Calculated properties

Formula  Space group  Method  Cell volume (14 atoms) [Å³]
LiBaNbTe₄  I4̄, No. 82  r²SCAN+rVV10  514.8